Calculated properties

Calculations on Co2P2O7·2H2O in P21/c with r2SCAN+U yield an avg. Bader vol. (Co) of 9.4 Å3, an avg. Bader vol. (H) of 2.0 Å3, an avg. Bader vol. (P) of 2.8 Å3 and an avg. Bader vol. (O) of 14.5 Å3.

Calculations on ScTi₅Fe₆ in Immm with r²SCAN yield an avg. Bader vol. (Sc) of 9.5 Å3, an avg. Bader vol. (Ti) of 9.6 Å3 and an avg. Bader vol. (Fe) of 16.4 Å3.

Calculations on TiNi₁₂ in I4/mmm with r²SCAN yield an avg. Bader vol. (Ti) of 10.5 Å3 and an avg. Bader vol. (Ni) of 11.3 Å3.

Calculations on Ta₃FeB₇ in Cmcm with r²SCAN yield an avg. Bader vol. (Ta) of 11.7 Å3, an avg. Bader vol. (Fe) of 8.6 Å3 and an avg. Bader vol. (B) of 7.8 Å3.